Computed values

Formula & Space group & Case & Theory & Remark & Result \\
\hline
Co$_{2}$FeNi$_{6}$ & C2/m & - & EAM (force field) & - & frequency of the lowest Γ-point optical mode (negative values denote imaginary frequencies) 115.3 cm⁻¹ \\
CaZnSn & P63mc & at 0.5 GPa & HSE06 & - & frequency of the lowest Γ-point optical mode (negative values denote imaginary frequencies) 90.48 cm⁻¹ \\
Pt3Au2 & P-3m1 & - & PBEsol & - & frequency of the lowest Γ-point optical mode (negative values denote imaginary frequencies) 26.56 cm⁻¹ \\
tungsten diarsenide & C2/m & +3% uniaxial strain along [010] & PET-OMat-S (machine-learned potential) & - & frequency of the lowest Γ-point optical mode (negative values denote imaginary frequencies) 116.7 cm⁻¹ \\
Al$_{2}$Cr$_{3}$Mn & P4mm & on the lattice of Cr3MnGa2 & HSE06 & - & frequency of the lowest Γ-point optical mode (negative values denote imaginary frequencies) 165.5 cm⁻¹ \\
AgTa$_{2}$ & P4/nmm & on the lattice of Ta2Pd & r²SCAN & - & frequency of the lowest Γ-point optical mode (negative values denote imaginary frequencies) 85.56 cm⁻¹ \\
Ba3Sn2O7 & Cmmm & - & r²SCAN & - & frequency of the lowest Γ-point optical mode (negative values denote imaginary frequencies) 28.01 cm⁻¹; direction-averaged optical dielectric constant 4.087; static refractive index n(0) averaged over directions 2.022 \\
InAl5P4Bi2 & P3m1 & - & PET-MAD-S 1.6 (machine-learned potential) & - & frequency of the lowest Γ-point optical mode (negative values denote imaginary frequencies) 22.30 cm⁻¹ \\
MgHgF4 & P4/mmm & - & BLYP & - & frequency of the lowest Γ-point optical mode (negative values denote imaginary frequencies) 52.07 cm⁻¹ \\
LaNaSeTe & R$\bar{3}$m & - & SevenNet-l3i5 (machine-learned potential) & - & frequency of the lowest Γ-point optical mode (negative values denote imaginary frequencies) 42.88 cm⁻¹ \\
beta-cristobalite aluminum phosphate & F$\bar{4}$3m & - & r²SCAN & - & frequency of the lowest Γ-point optical mode (negative values denote imaginary frequencies) -85.30 cm⁻¹ \\
Cd$_{2}$Ir$_{3}$Zr$_{2}$ & R$\bar{3}$m & - & r²SCAN & - & frequency of the lowest Γ-point optical mode (negative values denote imaginary frequencies) 71.40 cm⁻¹ \\
GeSiTi$_{2}$Zr$_{2}$ & P4mm & +2% biaxial strain in the (001) plane & PET-OMat-S (machine-learned potential) & - & frequency of the lowest Γ-point optical mode (negative values denote imaginary frequencies) 118.1 cm⁻¹ \\
AlIn$_{2}$Y & P4/mmm & - & optB88-vdW & - & frequency of the lowest Γ-point optical mode (negative values denote imaginary frequencies) 80.91 cm⁻¹ \\
GePt$_{4}$Si$_{3}$ & Pm & - & HSE06 & - & frequency of the lowest Γ-point optical mode (negative values denote imaginary frequencies) 16.47 cm⁻¹ \\
Ge$_{5}$S$_{2}$Se$_{2}$Te & R3m & - & r²SCAN & - & frequency of the lowest Γ-point optical mode (negative values denote imaginary frequencies) 36.33 cm⁻¹ \\
Sr2SeI2 & R-3m & - & PBEsol+D3(BJ) & - & frequency of the lowest Γ-point optical mode (negative values denote imaginary frequencies) 50.57 cm⁻¹; direction-averaged optical dielectric constant 4.505; static refractive index n(0) averaged over directions 2.122; birefringence n$_{∥}$ − n$_{⊥}$ relative to the optic axis -0.022 \\
CuOSSc & P4/nmm & - & r²SCAN & doubtful: the pseudopotential, basis or grid may have caused an error & frequency of the lowest Γ-point optical mode (negative values denote imaginary frequencies) -38.27 cm⁻¹ \\
Cu$_{2}$MgOSe$_{3}$Sn & Cm & - & PBEsol & - & frequency of the lowest Γ-point optical mode (negative values denote imaginary frequencies) 51.76 cm⁻¹ \\
Pb2Cd2S3Te & Cm & +0.8% uniaxial strain along [010] & r²SCAN & doubtful: this method may have relaxed the cell to another structure than the given one & frequency of the lowest Γ-point optical mode (negative values denote imaginary frequencies) 31.25 cm⁻¹ \\
Co$_{3}$Fe & R$\bar{3}$m & - & r²SCAN & - & frequency of the lowest Γ-point optical mode (negative values denote imaginary frequencies) 73.54 cm⁻¹ \\
NbP$_{2}$Zr & R3m & - & PBEsol & - & frequency of the lowest Γ-point optical mode (negative values denote imaginary frequencies) 174.3 cm⁻¹; 300 K lattice-scattering resistivity in the basal plane 41.55 uOhm cm; ρ$_{c}$ (phonon-limited, 300 K) 32.97 uOhm cm; electron-phonon coupling constant λ 0.591; electron mean free path λ (300 K) 3.651 nm \\
ZnPd2Cu & Fm-3m & - & PBEsol & - & frequency of the lowest Γ-point optical mode (negative values denote imaginary frequencies) 162.1 cm⁻¹ \\
PbSSeSn & R3m & - & N12 & - & frequency of the lowest Γ-point optical mode (negative values denote imaginary frequencies) -27.06 cm⁻¹ \\
AgCsSe & P6$_{3}$/mmc & - & LDA & - & frequency of the lowest Γ-point optical mode (negative values denote imaginary frequencies) 43.41 cm⁻¹ \\
CuMg$_{3}$Sc$_{4}$ & P4/mmm & - & HSE06 & - & frequency of the lowest Γ-point optical mode (negative values denote imaginary frequencies) 67.36 cm⁻¹ \\
Sc2GeS4 & Fd-3m & - & SevenNet-0 (machine-learned potential) & - & frequency of the lowest Γ-point optical mode (negative values denote imaginary frequencies) 27.39 cm⁻¹ \\
MgN$_{4}$WZn$_{2}$ & I$\bar{4}$2m & - & PET-MAD-S 1.6 (machine-learned potential) & - & frequency of the lowest Γ-point optical mode (negative values denote imaginary frequencies) 169.7 cm⁻¹ \\
Al$_{2}$GaN$_{4}$Sc & Cmmm & +0.75% uniaxial strain along [100] & PBEsol & - & frequency of the lowest Γ-point optical mode (negative values denote imaginary frequencies) 170.2 cm⁻¹ \\
Al$_{4}$GaN$_{5}$ & Immm & +1.5% uniaxial strain along [010] & r²SCAN & - & frequency of the lowest Γ-point optical mode (negative values denote imaginary frequencies) 167.4 cm⁻¹; lattice thermal conductivity (κ$_{xx}$ + κ$_{yy}$ + κ$_{zz}$)/3 at 300 K 27.49 W/(m·K); isotopically pure lattice thermal conductivity κ$_{pure}$ at 300 K, averaged over x, y and z 27.64 W/(m·K) \\
Pt3Cd & Pm-3m & on the lattice of Pt3In & MACE-MPA-0 (machine-learned potential) & - & frequency of the lowest Γ-point optical mode (negative values denote imaginary frequencies) 87.67 cm⁻¹ \\
zincblende beryllium selenide & - & +1.2% biaxial strain in the (111) plane & GFN1-xTB (tight binding) & - & frequency of the lowest Γ-point optical mode (negative values denote imaginary frequencies) 534.4 cm⁻¹ \\